ordered Ga0.2Al0.8Sb in Imm2, #44 by DD-r²SCANH with spin-orbit coupling → computed electronic band gap 1.45 eV; vs measured: Ga0.2Al0.8Sb (alloy, F-43m): band gap = 1.49 eV (300 K, cast ingot, p-type 8.6e17 to 2.8e18 cm-3, optical)